Calculated properties

Crystal  Symmetry  Method  Result
spinel Ga2ZnO4  -  PET-OMAD-S (machine-learned potential)  unit cell volume 581.2 Å³; number of atoms in the cell 56
HgMg3S4  Cmmm  vdW-DF3-opt1  unit cell volume 295.7 Å³; number of atoms in the cell 16
Ba5Ge3  P4/ncc  r2SCAN meta-GGA  cell volume (32 atoms) 1223 Å³
HfLaC  Pmmn  r2SCAN meta-GGA  unit-cell volume (Z = 2) 131.8 Å³; volume per atom 21.97 Å³
Ba3Sb2P  P-62m  HSE06 hybrid DFT  unit cell volume (Z = 2) 475.8 Å³
TiNbO5H  Pnma  r2SCAN meta-GGA  unit cell volume (Z = 4) 412.5 Å³; volume per atom 12.89 Å³
LuScPt2In  P42/mnm  r2SCAN meta-GGA  unit-cell volume 398.0 Å³; number of atoms in the cell 20
ZnSc3B4  Pmmm  r2SCAN meta-GGA  unit cell volume 193.8 Å³; number of formula units Z 2; volume per atom 12.11 Å³